According to GGA-PBEsol, Fe2GeSi in P-6m2 has a cell volume V of 157.5 Å³, a number of formula units Z of 3 and a volume per atom of 13.13 Å³.

At the HSE12s level, Cd3MgSe4 in R3m shows a unit cell volume (hexagonal axes) of 678.0 Å³, a number of atoms in the cell of 24 and a volume per atom of 28.25 Å³.

According to r2SCAN meta-GGA, barium ruthenium tantalum oxide (Ba₃Ru₂TaO₉) in P6₃/mmc has a cell volume V (30 atoms) of 406.2 Å³ and a volume per atom of 13.54 Å³.

According to GGA-PBEsol, intermetallic VCo₃ in Pm3̄m has a cell volume (Z = 1) of 41.63 Å³.

According to r2SCAN+rVV10, Be2AlF7 in R-3 has a unit-cell volume (hexagonal axes) of 364.8 Å³ and a number of atoms in the cell of 30.

According to DFT-LDA, RbAs in Cmcm has a cell volume V of 259.3 Å³, a number of formula units Z of 4 and a volume per atom of 32.41 Å³.

At the HSE06 hybrid DFT level, intermetallic Ti₅Ru₃ in Im3̄m shows a cell volume V (Z = 2) of 237.6 Å³ and a volume per atom of 14.85 Å³.

According to B3LYP, Ag2CdSiSTe3 in Cm has a unit cell volume of 493.7 Å³ and a number of atoms in the cell of 16.

At the r2SCAN meta-GGA level, vanadium carbide (V₃C) in Cmcm shows a unit-cell volume (16 atoms) of 171.5 Å³.

According to GGA-PBE, ordered BaZr₀.₅Ti₀.₅O₃ in Pmm2 has a cell volume of 142.6 Å³ and a number of atoms in the cell of 10.

According to r2SCAN meta-GGA, magnesium mercury tin fluoride (MgHgSn₂F₆) in C2/c has a unit cell volume of 787.2 Å³ and a number of formula units Z of 4.

According to r2SCAN meta-GGA, intermetallic Sc₃RuGa₂Zn₃ in P6̄2m has a conventional cell volume (9 atoms) of 155.5 Å³.